{"compound": "monoclinic BaMgC2N4", "space_group": "P2/m, no. 10", "method": "PET-OMAD-S (machine-learned potential)", "remark": "doubtful: the cell and its end members may not have kept one structure", "energy of mixing from MgCN2 and BaCN2 in the R-3m structure [meV/atom]": 88.15}